When orthorhombic HfAuZn$_2$ [Cmcm, #63] is calculated with r2SCAN, the plasma frequency is 4.75 eV, the root-mean-square Fermi velocity is 4.85 ×10⁵ m/s, the ρ$_0$ × λ is 12.1 ×10⁻¹⁶ Ω m², the minimum plasma energy ħω_p is 3.03 eV, the maximum plasma frequency is 6.01 eV and the product of resistivity and electron mean free path along the most favourable axis is 8.17 ×10⁻¹⁶ Ω m². When orthorhombic PtCuZn [Imm2, #44] is calculated with r2SCAN, the plasma frequency is 7.01 eV, the root-mean-square Fermi velocity is 9.39 ×10⁵ m/s, the ρ$_0$ × λ is 9.70 ×10⁻¹⁶ Ω m², the minimum plasma energy ħω_p is 6.15 eV, the maximum plasma frequency is 7.74 eV and the product of resistivity and electron mean free path along the most favourable axis is 8.56 ×10⁻¹⁶ Ω m². We ran r2SCAN on LaVOSe2 [C2/m] and found that its plasma frequency is 0.57 eV, its root-mean-square Fermi velocity is 1.72 ×10⁵ m/s, its ρ$_0$ × λ is 358 ×10⁻¹⁶ Ω m², its minimum plasma energy ħω_p is 0.17 eV, its maximum plasma frequency is 0.73 eV and its product of resistivity and electron mean free path along the most favourable axis is 202 ×10⁻¹⁶ Ω m². We ran r2SCAN on monoclinic Fe$_5$RuAl$_6$ [P2/m, #10] and found that its plasma frequency is 2.57 eV, its root-mean-square Fermi velocity is 3.04 ×10⁵ m/s, its ρ$_0$ × λ is 24.8 ×10⁻¹⁶ Ω m², its minimum plasma energy ħω_p is 2.19 eV, its maximum plasma frequency is 2.94 eV and its product of resistivity and electron mean free path along the most favourable axis is 20.5 ×10⁻¹⁶ Ω m². When monoclinic La$_6$P$_3$TeSe$_2$ [C2/m, #12] is calculated with r2SCAN+rVV10, the plasma frequency is 3.50 eV, the root-mean-square Fermi velocity is 5.75 ×10⁵ m/s, the ρ$_0$ × λ is 24.1 ×10⁻¹⁶ Ω m², the minimum plasma energy ħω_p is 3.14 eV, the maximum plasma frequency is 3.71 eV and the product of resistivity and electron mean free path along the most favourable axis is 22.1 ×10⁻¹⁶ Ω m². When tetragonal MoIr$_2$Zn [P4/mmm, #123] is calculated with r2SCAN, the plasma frequency is 6.82 eV, the root-mean-square Fermi velocity is 7.22 ×10⁵ m/s, the ρ$_0$ × λ is 8.09 ×10⁻¹⁶ Ω m², the minimum plasma energy ħω_p is 6.23 eV, the maximum plasma frequency is 7.09 eV and the product of resistivity and electron mean free path along the most favourable axis is 7.49 ×10⁻¹⁶ Ω m². We ran r2SCAN on Mg5InAl [C2/c] and found that its plasma frequency is 5.97 eV, its root-mean-square Fermi velocity is 9.33 ×10⁵ m/s, its ρ$_0$ × λ is 13.9 ×10⁻¹⁶ Ω m², its minimum plasma energy ħω_p is 5.57 eV, its maximum plasma frequency is 6.28 eV and its product of resistivity and electron mean free path along the most favourable axis is 12.7 ×10⁻¹⁶ Ω m². When Y3Mo2N6 [I4/mmm] is calculated with r2SCAN, the plasma frequency is 3.88 eV, the root-mean-square Fermi velocity is 4.76 ×10⁵ m/s, the ρ$_0$ × λ is 17.2 ×10⁻¹⁶ Ω m², the minimum plasma energy ħω_p is 1.48 eV, the maximum plasma frequency is 4.64 eV and the product of resistivity and electron mean free path along the most favourable axis is 12.2 ×10⁻¹⁶ Ω m². When monoclinic K$_2$Pa$_2$PuSe$_6$ [C2/m, #12] is calculated with r2SCAN+rVV10, the plasma frequency is 0.33 eV, the root-mean-square Fermi velocity is 0.70 ×10⁵ m/s, the ρ$_0$ × λ is 335 ×10⁻¹⁶ Ω m², the minimum plasma energy ħω_p is 0.16 eV, the maximum plasma frequency is 0.45 eV and the product of resistivity and electron mean free path along the most favourable axis is 182 ×10⁻¹⁶ Ω m². We ran r2SCAN on BaRuRhAs2 [I-4m2] and found that its plasma frequency is 3.36 eV, its root-mean-square Fermi velocity is 4.64 ×10⁵ m/s, its ρ$_0$ × λ is 22.2 ×10⁻¹⁶ Ω m², its minimum plasma energy ħω_p is 2.42 eV, its maximum plasma frequency is 3.75 eV and its product of resistivity and electron mean free path along the most favourable axis is 18.1 ×10⁻¹⁶ Ω m². We ran r2SCAN on monoclinic Zn$_2$Ga$_2$Al$_3$ [C2/m, #12] and found that its plasma frequency is 10.52 eV, its root-mean-square Fermi velocity is 14.2 ×10⁵ m/s, its ρ$_0$ × λ is 6.58 ×10⁻¹⁶ Ω m², its minimum plasma energy ħω_p is 10.10 eV, its maximum plasma frequency is 11.24 eV and its product of resistivity and electron mean free path along the most favourable axis is 6.02 ×10⁻¹⁶ Ω m². When Y3Mg3ZnAl2 [P-62m] is calculated with r2SCAN, the plasma frequency is 2.53 eV, the root-mean-square Fermi velocity is 3.39 ×10⁵ m/s, the ρ$_0$ × λ is 30.6 ×10⁻¹⁶ Ω m², the minimum plasma energy ħω_p is 1.79 eV, the maximum plasma frequency is 3.58 eV and the product of resistivity and electron mean free path along the most favourable axis is 15.7 ×10⁻¹⁶ Ω m². We ran r2SCAN on hexagonal BaCrS$_3$ [P6$_3$/mmc, #194] and found that its plasma frequency is 1.05 eV, its root-mean-square Fermi velocity is 1.00 ×10⁵ m/s, its ρ$_0$ × λ is 61.5 ×10⁻¹⁶ Ω m², its minimum plasma energy ħω_p is 0.80 eV, its maximum plasma frequency is 1.16 eV and its product of resistivity and electron mean free path along the most favourable axis is 52.0 ×10⁻¹⁶ Ω m². When tetragonal Rh$_2$NiSn [I4/mmm, #139] is calculated with r2SCAN, the plasma frequency is 5.03 eV, the root-mean-square Fermi velocity is 4.81 ×10⁵ m/s, the ρ$_0$ × λ is 12.4 ×10⁻¹⁶ Ω m², the minimum plasma energy ħω_p is 4.39 eV, the maximum plasma frequency is 6.12 eV and the product of resistivity and electron mean free path along the most favourable axis is 9.32 ×10⁻¹⁶ Ω m². When monoclinic La$_8$ZnIn$_2$ [C2/m, #12] is calculated with r2SCAN, the plasma frequency is 2.17 eV, the root-mean-square Fermi velocity is 2.37 ×10⁵ m/s, the ρ$_0$ × λ is 26.8 ×10⁻¹⁶ Ω m², the minimum plasma energy ħω_p is 1.94 eV, the maximum plasma frequency is 2.54 eV and the product of resistivity and electron mean free path along the most favourable axis is 20.2 ×10⁻¹⁶ Ω m². We ran r2SCAN on orthorhombic Ho$_3$Cu$_4$Ge$_4$ [Immm, #71] and found that its plasma frequency is 3.22 eV, its root-mean-square Fermi velocity is 6.16 ×10⁵ m/s, its ρ$_0$ × λ is 30.8 ×10⁻¹⁶ Ω m², its minimum plasma energy ħω_p is 2.55 eV, its maximum plasma frequency is 3.94 eV and its product of resistivity and electron mean free path along the most favourable axis is 22.2 ×10⁻¹⁶ Ω m².